DFT results

* CsHg [P-1]: DFT (PBE) unit-cell volume 421.5 Å³, number of formula units Z 4
* K3GaF6 [Fm-3m]: PET-OMat-S (machine-learned potential) unit cell volume 697.7 Å³, number of formula units Z 4, volume per atom 17.44 Å³
* BaSe2S [P-421m]: r²SCAN+rVV10 unit cell volume (Z = 2) 219.2 Å³, volume per atom 27.40 Å³
* trigonal InB<sub>5</sub>P<sub>3</sub>Sb<sub>3</sub> [P3m1, #156]: MACE-MPA-0 (machine-learned potential) cell volume V (Z = 1) 211.3 Å³, volume per atom 17.61 Å³